Computed values

Within PBEsol on HSE06 bands + SOC, p-type conduction in ordered Cd0.125Zn0.875Se [F-43m, No. 216] is found to have a carrier drift mobility (300 K) of 69 cm²/Vs, a 300 K thermoelectric weighted mobility (μW) of 78 cm²/Vs, a diffusivity D (T = 300 K) of 1.8 cm²/s, a momentum relaxation time at 300 K of 28 fs, an acoustic phonon contribution to resistivity (to the nearest 5%) of 5 and a conductivity effective mass at 300 K of 0.71 m_e.
P-type conduction in ScRhF6 [R-3, No. 148] was studied in PBEsol on HSE06 bands + SOC (remark: At their thermal speed the carriers would travel less than 0.5 nm between collisions, so transport in bands, which the calculation assumes, doesn't hold), where its carrier drift mobility (300 K) equals 0.22 cm²/Vs, its 300 K thermoelectric weighted mobility (μW) equals 14 cm²/Vs, its diffusivity D (T = 300 K) equals 0.0057 cm²/s, its momentum relaxation time at 300 K equals 2.7 fs, its acoustic phonon contribution to resistivity (to the nearest 5%) equals 5 and its conductivity effective mass at 300 K equals 21 m_e.
Within PBEsol on HSE06 bands, n-type conduction in ilmenite-type calcium stannate is found to have a μ_drift (∥ a, 300 K) of 160 cm²/Vs and a drift mobility μc along c at T = 300 K of 120 cm²/Vs.
Within PBEsol on HSE06 bands, electrons in Zn2PN3 [Cmc21] (remark: Along at least one direction, the mobility isn't converged) is found to have a μ_drift (∥ a, 300 K) of 300 cm²/Vs, a b-axis drift mobility (300 K) of 360 cm²/Vs and a drift mobility μc along c at T = 300 K of 330 cm²/Vs.